r2SCAN+rVV10 predicts that KLaTe₂ (R3̄m, No. 166) has an isochoric specific heat at 298 K of 0.226 J/(g K).
r²SCAN predicts that LiBaAgGeS4 (I-4) has an isochoric specific heat at 298 K of 0.401 J/(g K).
r2SCAN+rVV10 gives TiNF (Pmmn, No. 59) an isochoric specific heat at 298 K of 0.694 J/(g K).
r2SCAN+rVV10 gives VSb₂Se₄ (C2/m, No. 12) an isochoric specific heat at 298 K of 0.275 J/(g K).
r²SCAN gives BiZn₂VO₆ (P1̄, No. 2) an isochoric specific heat at 298 K of 0.400 J/(g K).
r2SCAN+rVV10 predicts that BiInSe₂ (R3m, No. 160) has an isochoric specific heat at 298 K of 0.204 J/(g K).
r2SCAN+rVV10 predicts that wurtzite ZnTe (P63mc) has an isochoric specific heat at 298 K of 0.249 J/(g K).
r2SCAN+U predicts that MgV(CO3)2 (R-3) has an isochoric specific heat at 298 K of 0.765 J/(g K).
r²SCAN predicts that GdVO₄ (I4₁/amd, No. 141) has an isochoric specific heat at 298 K of 0.410 J/(g K).
r²SCAN predicts that Na2PtO2 (Immm) has an isochoric specific heat at 298 K of 0.378 J/(g K).
r2SCAN+U predicts that InCr2VO6 (R3) has an isochoric specific heat at 298 K of 0.506 J/(g K).
r²SCAN predicts that BaSrCu2S2F2 (P4mm) has an isochoric specific heat at 298 K of 0.411 J/(g K).
r2SCAN+rVV10 gives WMoSe2S2 (P3m1) an isochoric specific heat at 298 K of 0.263 J/(g K).
r²SCAN predicts that K₂CdCr₂O₈·2H₂O (P1̄, No. 2) has an isochoric specific heat at 298 K of 0.677 J/(g K).
r²SCAN predicts that BaSbAsO₆ (P312, No. 149) has an isochoric specific heat at 298 K of 0.381 J/(g K).
r²SCAN predicts that SbOF₃ (P2₁2₁2₁, No. 19) has an isochoric specific heat at 298 K of 0.502 J/(g K).